Simulation summary

crystal; space group; system; theory; remark; electron effective mass [m₀]
TiSi₂O₆; #5; strained +1.8% in shear between [001] and [010]; r²SCAN; doubtful; 6.52